compound	theory	remark	result	measured
rhombohedral GeSb₂Te₄(0001) on cubic BaTe(100)	r2SCAN+rVV10 with HSE06 band edges	-	valence offset (film less substrate) 0.51 eV	-
tetragonal CuAlTe₂(110) on tetragonal AgInSe₂(110)	r2SCAN+rVV10 with dielectric-dependent hybrid r2SCAN band edges	not checked against measurements	valence offset (film less substrate) 0.60 eV; conduction offset (film less substrate) 1.79 eV	-
orthorhombic Sr₂Si(001) on rhombohedral RbLuO₂(101̄1)	r2SCAN+rVV10 with HSE06 band edges	-	valence offset (film less substrate) 3.89 eV; conduction offset (film less substrate) -0.48 eV	-
Ia-3 Dy2O3(110) on P63/mmc InSe(0001)	r2SCAN+rVV10 with HSE06 band edges	4f levels left out	valence offset (film less substrate) -0.52 eV; conduction offset (film less substrate) 3.85 eV	-
C2/c Y2SiO5(11-1) on Immm RbO(011)	r2SCAN+rVV10 with HSE06 band edges	-	valence offset (film less substrate) -2.23 eV; conduction offset (film less substrate) 0.832 eV	-
monoclinic La₂Si₂O₇(001) on TiO₂(101) (P4₂/mnm)	r2SCAN+rVV10 with HSE06 band edges	-	valence offset (film less substrate) -0.83 eV; conduction offset (film less substrate) 2.75 eV	-
tetragonal ZrO₂(101) on hexagonal GaN(101̄0), fit 2	r2SCAN+rVV10 with HSE06 band edges	-	valence offset (film less substrate) -2.29 eV; conduction offset (film less substrate) 0.206 eV	the interface of GaN with ZrO2: valence band offset = 1 eV (GaN's edge is the higher, film, ZrO2 by atomic layer deposition, XPS), conduction band offset = 1.2 eV (ZrO2's edge is the higher, film, ZrO2 by atomic layer deposition, XPS)
hexagonal TlInS₂(0001) on hexagonal MoS₂(0001)	r2SCAN+rVV10 with HSE06 band edges	-	valence offset (film less substrate) 1.26 eV; conduction offset (film less substrate) 0.60 eV	-
cubic ZnSe(110) on tetragonal AlInP₂(100) [zincblende (110)]	r2SCAN+rVV10 with HSE06 band edges	not checked against measurements	valence offset (film less substrate) -0.36 eV; conduction offset (film less substrate) -0.20 eV	-
tetragonal SnO₂(100) on cubic CdTe(110)	r2SCAN+rVV10 with HSE06 band edges	-	valence offset (film less substrate) -2.52 eV; conduction offset (film less substrate) -0.958 eV	-
orthorhombic ZnO₂H₂(101) on cubic In₂O₃(100)	r2SCAN+rVV10 with HSE06 band edges	-	valence offset (film less substrate) -0.96 eV; conduction offset (film less substrate) 1.36 eV	-
cubic NbFeSb(110) on monoclinic LiTa₃O₈(110)	r2SCAN+rVV10 with HSE06 band edges	-	valence offset (film less substrate) 3.92 eV; conduction offset (film less substrate) 0.27 eV	-
F-43m ZnTe(110) on I-42d CuGaTe2(110)	r2SCAN+rVV10 with HSE06 band edges	-	valence offset (film less substrate) -0.41 eV	-
cubic LiCl(100) on tetragonal Ag₂ZnSnS₄(001), fit 2	r2SCAN+rVV10 with HSE06 band edges	-	valence offset (film less substrate) -2.92 eV; conduction offset (film less substrate) 3.65 eV	-
tetragonal ZnSiAs₂(110) on tetragonal CuGaSe₂(110)	r2SCAN+rVV10	not checked against measurements	valence offset (film less substrate) -0.09 eV; conduction offset (film less substrate) 0.66 eV	-
trigonal Te(101̄0) on cubic Ar(100)	r2SCAN+rVV10 with HSE06 band edges	-	valence offset (film less substrate) 6.25 eV; conduction offset (film less substrate) -3.75 eV	-
tetragonal AlGaAs₂(100) [zincblende (110)] on cubic BeTe(110)	r2SCAN+rVV10 with HSE06 band edges	-	valence offset (film less substrate) 0.106 eV; conduction offset (film less substrate) -0.527 eV	-
hexagonal CdSe(101̄0) on cubic PbSe(100), fit 3	r2SCAN+rVV10 with HSE06 band edges	-	valence offset (film less substrate) -1.04 eV; conduction offset (film less substrate) 0.103 eV	-
tetragonal Cu₂CdGeSe₄(001) on monoclinic BiS₂(101̄)	r2SCAN+rVV10 with HSE06 band edges	-	valence offset (film less substrate) 0.716 eV; conduction offset (film less substrate) 0.118 eV	-
trigonal Cs₂PtC₂(112̄0) on hexagonal ZnO(101̄0), fit 2	r2SCAN+rVV10 with HSE06 band edges	-	valence offset (film less substrate) 2.24 eV; conduction offset (film less substrate) 1.23 eV	-
tetragonal ZrO₂(001) on orthorhombic RuP₂(101)	r2SCAN+rVV10 with HSE06 band edges	-	valence offset (film less substrate) -3.68 eV; conduction offset (film less substrate) 0.97 eV	-
cubic LiAlSi(100) on cubic Si(100)	r2SCAN+rVV10 with HSE06 band edges	-	valence offset (film less substrate) 0.269 eV; conduction offset (film less substrate) -0.384 eV	-
I-42d AgGaS2(101) on Ia-3 Pr2O3(100)	r2SCAN+rVV10 with HSE06 band edges	4f levels left out	valence offset (film less substrate) 1.07 eV; conduction offset (film less substrate) -1.70 eV	-
R-3m NaHoS2(10-14) on I-42d CuInSe2(110)	r2SCAN+rVV10 with HSE06 band edges	4f levels left out	valence offset (film less substrate) -1.39 eV; conduction offset (film less substrate) 0.974 eV	-